At the DFT-LDA level, Ir2Cu2Pd [No. 12] shows a conventional cell volume of 129.4 Å³ and a number of atoms in the cell of 10.